DFT (r2SCAN) run on MgPd4Te (Amm2, no. 38) finished: electronic DOS at the Fermi energy = 0.38 per eV per atom
r2SCAN+U run on hexavanadium tridecaoxide (C2/m, no. 12) finished: electronic DOS at the Fermi energy = 0.099 per eV per atom
DFT (r2SCAN) run on CaAu2Al2 (P4/nmm) finished: electronic DOS at the Fermi energy = 0.39 per eV per atom
DFT (r2SCAN) run on Y4IrSe3 (Cmmm, no. 65) finished: electronic DOS at the Fermi energy = 0.38 per eV per atom
DFT (r2SCAN) run on Ti2WRh9 (R3m, no. 160) finished: electronic DOS at the Fermi energy = 0.63 per eV per atom
DFT (r2SCAN) run on La2Pt (Pnma, no. 62) finished: electronic DOS at the Fermi energy = 1.01 per eV per atom
r2SCAN+rVV10 run on TaTeS (P21/m) finished: electronic DOS at the Fermi energy = 0.41 per eV per atom
DFT (r2SCAN) run on MgRh2In2 (Imma, no. 74) finished: electronic DOS at the Fermi energy = 0.28 per eV per atom